Simulation summary

DFT (r2SCAN) run on ordered Hg0.75Zn0.25Se in R3m finished: lowest optical phonon at the zone centre (negative if imaginary) = 17.32 cm⁻¹
DFT (r2SCAN) run on CaLa3Cu4 in P4/mmm finished: mean Bader basin volume (Ca) = 14.9 Å³, mean Bader basin volume (La) = 24.2 Å³, mean Bader basin volume (Cu) = 25.6 Å³
DFT (r2SCAN) run on Sc3CuGa3Ge2 in P-62m finished: shear modulus = 50.9 GPa, Young's modulus = 130 GPa, Poisson ratio = 0.27, density = 5.95 g/cm³, hydrostatic bulk modulus = 96.0 GPa, universal anisotropy index = 0.27
DFT-PBEsol run on V2NbGa2 in P4/mbm, -2.4% uniaxial strain along [110] finished: calculated band gap = 0.00 eV
DFT (LDA) run on AgInBi in Immm, (100) facet, 8.3-Å-thick slab (remark: doubtful) finished: density of states within about 0.2 eV of the Fermi level = 0.507 states/eV per atom
hybrid DFT (HSE06) run on Ge4SiC in P3m1, under biaxial strain of -2% in the (0001) plane finished: density of states within about 0.2 eV of the Fermi level = 0.109 states/eV per atom
hybrid DFT (HSE06) run on Gd2In in P63/mmc finished: calculated band gap = 0.00 eV
DFT (r2SCAN) run on orthorhombic perovskite CuSeO3 finished: mean phonon frequency (Cu) = 188 cm-1, mean phonon frequency (Se) = 258 cm-1, mean phonon frequency (O) = 437 cm-1
hybrid DFT (HSE06) run on amorphous ZrO2, B(i) (remark: this method failed its lab check; a learned potential made the glass; the carrier often lies away from the defect) finished: standard deviation over sites of the transition level above valence band (+3/+2) = 0.12 eV, standard deviation over sites of the transition level above valence band (+2/+1) = 0.48 eV
r2SCAN+U+rVV10 run on KTi2Cl7 in P21/m finished: energy of formation = -1.98 eV per atom
hybrid DFT (HSE06) run on GeS2 in I-42d finished: calculated least direct gap = 3.85 eV, calculated band gap with spin-orbit coupling = 3.69 eV [experiment: GeS2 (phase not stated): band gap = 3.4 eV]
r2SCAN+SOC run on CaNbS3 in Pm-3m finished: density of states within about 0.2 eV of the Fermi level = 0.275 states/eV per atom
r2SCAN + SOC run on Ba2CaGa2As4 in C2/m (remark: The undoped crystal's own electrons and holes change the coefficient by 10 μV/K or more up to 10¹⁸ per cm³ at 300 K, up to 10²⁰ at 600 K and up to 10²⁰ at 900 K, and the second set's often at heavier doping and lower temperature too. Those values, of which some even have their sign reversed, hang on the gap, and on giving electrons and holes the same relaxation time. r2SCAN usually makes a gap too narrow. HSE06 gives these bands a gap of 0.52 eV) finished: undoped carriers of each sign (300 K) = 3.7e+17 per cm³, undoped carriers of each sign (600 K) = 9.9e+18 per cm³, undoped carriers of each sign (900 K) = 4e+19 per cm³
r2SCAN+rVV10 run on RbIrCl6 in R-3m finished: mean Bader basin volume (Rb) = 26.1 Å³, mean Bader basin volume (Ir) = 13.5 Å³, mean Bader basin volume (Cl) = 28.1 Å³
DFT-PBEsol run on LiCuGeSe3 in P1, superlattice with 2/2 periodicity finished: volume = 22.1 Å³ per atom
r2SCAN+D3(BJ) run on CaBi in P4/mmm, (110) facet, 10.5-Å-thick slab finished: surface energy = 0.57 J/m²
DFT (r2SCAN) run on BiRhO3 in R3c, temperature: 300 finished: lattice thermal conductivity along c at 300 K by the Boltzmann equation in r2SCAN = 10.32 W/(m K)
DFT (r2SCAN) run on CoCu2Al8 in C2/m finished: plasma frequency = 4.74 eV, rms Fermi velocity = 7.45 ×10⁵ m/s, resistivity times mean free path = 17.2 ×10⁻¹⁶ Ω m², lowest plasma frequency = 3.95 eV, highest plasma frequency = 5.29 eV, resistivity times mean free path along best axis = 14.2 ×10⁻¹⁶ Ω m²
DFT (r2SCAN) run on HfMoO4 in C2/m finished: density = 8.19 g/cm³, energy above competing phases = 121 meV/atom, cohesive energy = 6.73 eV/atom
DFT (r2SCAN) run on PbP7 in P21/c finished: static permittivity = 21.2
DFT (LDA) run on ZrPtS4 in P2/m, +2% biaxial strain parallel to (100), zero out-of-plane strain finished: mean electron mass = 0.45 electron masses
r2SCAN-L run on TiTaRu2Si4 in P4mm finished: volume = 14.8 Å³ per atom
PET-OMAD-S (machine-learned potential) run on Hg6ZnS2Se5 in R3m, with the lattice vectors of Cd6ZnS2Se5 finished: lowest optical phonon at the zone centre (negative if imaginary) = 12.35 cm⁻¹
r2SCAN+rVV10 run on CrTeCl in P3m1 finished: layer net moment = 3 μB per formula unit, layer thickness between outermost nuclei = 2.97 Å, layer strain when freed = -0.2 %, layer spacing in the crystal = 6.21 Å, shortest contact between layers = 3.66 Å